Computed values

Cu2VSe4 [P-42m] / r2SCAN+rVV10 / V–Se nearest-neighbor distance: 2.30 Å / Cu–Se nearest-neighbor distance: 2.38 Å
Ti6MnCo [Fmmm, no. 69] / r2SCAN / lattice parameter a: 5.963 Å / b: 5.964 Å / c lattice constant: 13.52 Å / mass density: 5.540 g/cm³ / avg. NN distance rNN: 2.630 Å